compound  space group  case  functional  remark  result
MgO8V4  C2  -  GW (G₀W₀@r2SCAN)  -  quasiparticle weight at valence top 0.60; quasiparticle weight at conduction bottom 0.62
HfSe2SnTe2  Pm  (001)-plane biaxial strain: -2%  DFT (LDA)  -  density of states within about 0.4 eV of the Fermi level 0.314 states/eV per atom
PScTa  Pnma  -  DFT (r2SCAN)  -  highest phonon frequency 368 cm-1; mean phonon frequency 229 cm-1; Debye temperature of the mean phonon frequency 440 K; widest phonon gap 22 cm-1; zero point energy 42.6 meV/atom; isochoric specific heat at 298 K 0.261 J/(g K)
Ni2ScZr (110)  Fm-3m  6.7 Å thick layer  optB86b-vdW  doubtful: it includes the strain energy of another functional's geometry  surface energy 1.66 J/m2
CuS3V  Pnma  -  DFT (r2SCAN)  -  distance to the next valence band 0.00 eV
Y3IrAl3SnGe  P-6  -  DFT (r2SCAN)  -  permittivity at 633 nm (ε1) 11; permittivity at 633 nm (ε2) 19
F7HfY  P2_1  -  DFT (r2SCAN)  -  electron Frohlich coupling 8.26; hole Frohlich coupling 24.2; mean longitudinal polar phonon 52 meV
BiLiMg2Te  R3m  -  r2SCAN+rVV10  -  volume 28.9 Å³/atom
Sc3Zr  P4/mmm  -  DFT (PBEsol)  -  phonon-limited resistivity at 300 K 63.8 μΩ cm
HfMoSe2Te2  P-6m2  -  rVV10  -  density of states within about 0.2 eV of the Fermi level 0.426 states/eV per atom
CuNSc2  Cmcm  -  DFT (r2SCAN)  -  interband ε2 (0.5 eV) 44; interband ε2 (0.75 eV) 28; interband ε2 (1 eV) 24; interband ε2 (1.25 eV) 21; interband ε2 (1.5 eV) 16; interband ε2 (2 eV) 12
C11H12O4  P-1  -  hybrid DFT (HSE06)  -  computed band gap 4.24 eV
BaBiF7Mg  P2_1/c  -  DFT (r2SCAN)  -  rms displacement along one axis at 298 K (Ba) 0.112 Å; rms displacement along one axis at 298 K (Bi) 0.095 Å; rms displacement along one axis at 298 K (Mg) 0.101 Å; rms displacement along one axis at 298 K (F) 0.140 Å
AgAuLa2  Pm  -  DFT (r2SCAN)  -  width of hyperbolic range 0.00 eV; mean interband ε2 from 800 to 2500 nm 40
CsY3Zr5N9  P63mc  -  r2SCAN+rVV10  -  shear modulus 107 GPa; Young's modulus 267 GPa
MgNi3Ga2  P6/mmm  -  DFT (r2SCAN)  -  interband ε2 (3 eV) 8.5; interband ε2 (5 eV) 7.5